DFT results

At the PET-OMat-S+D3(BJ) (machine-learned potential) level, LaH2Cl (No. 166) shows a unit cell volume (hexagonal axes) of 404.4 Å³, a number of formula units Z of 6 and a volume per atom of 16.85 Å³.
According to r²SCAN, ScPtAg (Cmcm) has a unit cell volume (Z = 4) of 209.8 Å³.
According to r²SCAN+rVV10, Sc2CI2 (Ibam) has a unit-cell volume (20 atoms) of 561.8 Å³.
According to r²SCAN+rVV10, Pd8Li (No. 139) has a volume of the unit cell of 259.3 Å³ and a number of atoms in the cell of 18.
At the PBE level, ordered Hf0.25Zr0.75O2 (No. 121) shows a unit cell volume of 275.2 Å³ and a number of atoms in the cell of 24.
At the r²SCAN+SOC level, Mg2RhAl3 (No. 166) shows a unit cell volume (hexagonal axes, Z = 3) of 299.5 Å³.
At the r²SCAN+U+rVV10 level, AuCrF7 (No. 2) shows a unit-cell volume (Z = 2) of 244.1 Å³.
According to PBE, NbRh (No. 123) has a conventional cell volume of 31.74 Å³ and a number of formula units Z of 1.
At the r²SCAN level, Eu3AlVS7 (No. 173) shows a cell volume of 538.3 Å³ and a number of atoms in the cell of 24.
At the r²SCAN+rVV10 level, InTe3 (No. 63) shows a unit-cell volume of 491.4 Å³ and a number of formula units Z of 4.
At the r²SCAN+rVV10 level, Ta3Mn3Co3AlGa2 (No. 44) shows a conventional cell volume of 304.9 Å³ and a number of formula units Z of 2.
At the r²SCAN level, TiRuO4 (Cmmm) shows a cell volume (12 atoms) of 126.8 Å³.
According to MS-PBEl, TiNbAl4 (Amm2) has a volume of the unit cell of 192.4 Å³, a number of atoms in the cell of 12 and a volume per atom of 16.03 Å³.
According to r²SCAN, TiFe (Pm-3m) has a unit-cell volume (2 atoms) of 25.36 Å³.
According to PBEsol, ordered In0.5GaAl0.5O3 (No. 8) has a unit cell volume of 222.0 Å³ and a number of atoms in the cell of 20.
At the r²SCAN level, GaAlSb2 (P-4m2) shows a conventional cell volume (4 atoms) of 116.9 Å³.